MgRh4Zn2In (space group P4/mmm, No. 123) by r2SCAN → Fermi-level density of states 0.39 per eV per atom
LaCu6Ga6 (space group Immm, No. 71) by r2SCAN → Fermi-level density of states 0.23 per eV per atom
Nb10Mo (space group C2/m) by r2SCAN → Fermi-level density of states 1.22 per eV per atom
TaNbSe (space group P4/nmm) by r2SCAN+rVV10 → Fermi-level density of states 0.57 per eV per atom
Sc3Zn4Ge2 (space group P-62m, No. 189) by r2SCAN → Fermi-level density of states 0.39 per eV per atom
CaRh6Sb3As (space group P-6m2, No. 187) by r2SCAN → Fermi-level density of states 0.54 per eV per atom
CaLa2MgIr (space group P4/mmm, No. 123) by r2SCAN → Fermi-level density of states 0.55 per eV per atom
Ta4W3Pt (space group Pmmm) by r2SCAN → Fermi-level density of states 0.56 per eV per atom
NbVIr6 (space group P-6m2, No. 187) by r2SCAN → Fermi-level density of states 0.36 per eV per atom
Nb2Fe3Rh (space group P63/mmc, No. 194) by r2SCAN → Fermi-level density of states 1.01 per eV per atom
AgRhO3 (space group R-3, No. 148) by r2SCAN → Fermi-level density of states 0.57 per eV per atom
YHfAu4 (space group P4/mmm, No. 123) by r2SCAN → Fermi-level density of states 0.25 per eV per atom